DFT results

When V<sub>6</sub>GaSi [Pm-3, #200] is calculated with r2SCAN meta-GGA, the net magnetic moment μ is 0.3 μ_B/atom.
When BaScMg [Imma, #74] is calculated with LAK, the average DOS within approximately ±0.2 eV of the Fermi level is 1.193 states/eV per atom.